Calculated properties

formula, symmetry, system, method, HSE06-BTE average phonon linewidth normalized by frequency at room temperature [%]
K4MnBr6, "R-3c, No. 167", temperature: 300, Boltzmann equation in the hybrid HSE06, 12.60